DFT results

compound & space group & method & remark & result \\
\hline
triclinic Mo2CrLiO8 & P-1 & r2SCAN+U & without LO-TO splitting & highest Γ-point phonon frequency 993 cm⁻¹ \\
SrPtIn2 & Cmcm & r2SCAN & - & spectral reflectance R(λ) at 450 nm 54 %; spectral reflectance R(λ) at 550 nm 48 %; spectral reflectance R(λ) at 633 nm 52 %; spectral reflectance R(λ) at 650 nm 53 % \\
rhombohedral MoCrRb2N4 & R3 & r2SCAN & - & ΔE_hull 26 meV per atom; cohesive energy E_c 4.31 eV atom⁻¹; density ρ 4.40 g/cm³ \\
BaTeS3 & Pnma & r2SCAN+rVV10 & - & mean Ba Bader volume 27.7 Å³; mean Te Bader volume 22.2 Å³; mean S Bader volume 30.4 Å³ \\